r2SCAN predicts that Li2MoO4 (space group R-3) has an electron effective mass mn* (density of states) of 19 m₀, a NC (300 K) of 2.1e+21 per cm³, an energy of the next conduction band above the lowest one of 0.00 eV, an effective mass (holes) of 13 m₀, a hole DOS effective mass of 12 m₀ and an effective density of states in the valence band at 300 K of 1.1e+21 per cm³.
r2SCAN predicts that dicalcium magnesium disilicate (Ca2MgSi2O7) (space group P-42_1m, No. 113) has an electron effective mass mn* (density of states) of 0.50 m₀, a NC (300 K) of 9e+18 per cm³, an energy of the next conduction band above the lowest one of 1.42 eV, an effective mass (holes) of 4.2 m₀, a hole DOS effective mass of 7.2 m₀ and an effective density of states in the valence band at 300 K of 4.8e+20 per cm³.
r²SCAN+U gives Ba2CoRuO6 (space group C2/m, No. 12) an electron effective mass mn* (density of states) of 15 m₀, a NC (300 K) of 1.4e+21 per cm³, a separation between the lowest conduction band and the next one of the same spin of 0.02 eV, an effective mass (holes) of 6.1 m₀, a hole DOS effective mass of 6.1 m₀ and an effective density of states in the valence band at 300 K of 3.8e+20 per cm³.
r²SCAN+rVV10 gives C6H10BF4N3O2 (space group P2_1, No. 4) an electron effective mass mn* (density of states) of 18 m₀, a NC (300 K) of 1.9e+21 per cm³, an energy of the next conduction band above the lowest one of 0.00 eV, an effective mass (holes) of 5.1 m₀, a hole DOS effective mass of 5.0 m₀ and an effective density of states in the valence band at 300 K of 2.8e+20 per cm³.
r²SCAN+U gives VWO4 (space group I4_1md, No. 109) an electron effective mass mn* (density of states) of 3.9 m₀, a NC (300 K) of 1.9e+20 per cm³, a separation between the lowest conduction band and the next one of the same spin of 0.42 eV, a separation between Ec↑ and Ec↓ of 0.89 eV, an effective mass (holes) of 2.2 m₀ and a hole DOS effective mass of 4.9 m₀.
r2SCAN predicts that LaY3O6 (space group C2) has an electron effective mass mn* (density of states) of 0.63 m₀, a NC (300 K) of 1.2e+19 per cm³, an energy of the next conduction band above the lowest one of 0.55 eV, an effective mass (holes) of 5.8 m₀, a hole DOS effective mass of 7.3 m₀ and an effective density of states in the valence band at 300 K of 4.9e+20 per cm³.
r2SCAN predicts that MgRu2O6 (space group P4_2/mnm, No. 136) has an electron effective mass mn* (density of states) of 0.91 m₀, a NC (300 K) of 2.2e+19 per cm³, a separation between the lowest conduction band and the next one of the same spin of 0.19 eV, an effective mass (holes) of 2.2 m₀, a hole DOS effective mass of 5.5 m₀ and an effective density of states in the valence band at 300 K of 3.3e+20 per cm³.
r²SCAN+U gives majindeite (Mg2Mo3O8) an electron effective mass mn* (density of states) of 17 m₀, a NC (300 K) of 1.7e+21 per cm³, an energy of the next conduction band above the lowest one of 0.00 eV, an effective mass (holes) of 18 m₀, a hole DOS effective mass of 24 m₀ and an effective density of states in the valence band at 300 K of 2.9e+21 per cm³.
r²SCAN+rVV10 predicts that Ag3CuI4 (space group I-42m, No. 121) has an electron effective mass mn* (density of states) of 0.19 m₀, a NC (300 K) of 2.1e+18 per cm³, an energy of the next conduction band above the lowest one of 1.83 eV, an effective mass (holes) of 0.98 m₀, a hole DOS effective mass of 2.4 m₀ and an effective density of states in the valence band at 300 K of 9.3e+19 per cm³.
r2SCAN gives Tm2(CO3)3 (space group I2_13, No. 199) an electron effective mass mn* (density of states) of 10 m₀, a NC (300 K) of 7.9e+20 per cm³ and an energy of the next conduction band above the lowest one of 0.00 eV.
r²SCAN+U gives NaCeMgCl6 (space group P-31c, No. 163) an electron effective mass mn* (density of states) of 40 m₀, a NC (300 K) of 6.2e+21 per cm³, a separation between the lowest conduction band and the next one of the same spin of 0.00 eV, a separation between Ec↑ and Ec↓ of 0.82 eV, a hole DOS effective mass of 28 m₀ and an effective density of states in the valence band at 300 K of 3.8e+21 per cm³.
r2SCAN predicts that Ba2CuHgO4 (space group P4/mmm) has an electron effective mass mn* (density of states) of 2.0 m₀, a NC (300 K) of 7e+19 per cm³, a separation between the lowest conduction band and the next one of the same spin of 0.22 eV, an effective mass (holes) of 0.50 m₀, a hole DOS effective mass of 2.1 m₀ and an effective density of states in the valence band at 300 K of 7.6e+19 per cm³.